DFT results

Crystal	Symmetry	Method	V/N [Å3/atom]
AgSe6I2	P-1	r2SCAN+rVV10	29